First-principles data

sillenite-type bismuth silicon oxide / PBE0 / calculated band-gap energy 4.38 eV; vs observed: band gap 3.25 eV (298 K)